Computed values

When the (104) surface of PdCu3Au4 (P4/mmm) is calculated with DFT-r2SCAN, the surface energy is 1.16 J/m2.
We ran DFT-r2SCAN on the (100) surface of W4Si3 (I-43d) and found that its surface energy is 2.05 J/m2.
When the BiTi2(001) surface (I4/mmm) is calculated with DFT-PBEsol, the surface energy is 0.62 J/m2.
When the Ga3RuZr2(31-2) surface (Cm) is calculated with DFT-r2SCAN, the surface energy is 1.50 J/m2.
When the (331) surface of half-Heusler MnPtSn (F-43m) is calculated with DFT-r2SCAN, the surface energy is 1.18 J/m2.
When the AlCu3Se4(101) surface (I-42m) (outermost layer half a plane of Cu, subsurface Se, Cu, Se and Al) is calculated with DFT-r2SCAN, the surface energy is 0.55 J/m2.
We ran DFT-r2SCAN on the fcc Co(110) surface and found that its surface energy is 2.75 J/m2. When Co (Fm-3m) is measured, the mean surface energy is 1.95 J/m² (solid-vapour, near melting point).
We ran DFT-r2SCAN on the Ru3MnTi4(214) surface (P4/mmm) and found that its surface energy is 2.76 J/m2.
When the In2CuNiPd(11-20) surface (P3m1) (8.6 Å film) is calculated with DFT-r2SCAN, the surface energy is 1.09 J/m2.
We ran DFT-r2SCAN on the γ-V2CoO6(120) surface (remark: perhaps lowered by a distortion) and found that its surface energy is 0.73 J/m2.
When the α-Si3N4(21-31) surface is calculated with DFT-r2SCAN (remark: may be polar), the surface energy is 3.02 J/m2. Experimentally, Si3N4 (phase not stated) has a mean surface energy of 1.8 J/m² (powder, clean, not oxidised).
When the In6Ni3La(013) surface (Pmmn) (no spin) is calculated with DFT-r2SCAN, the surface energy is 1.01 J/m2.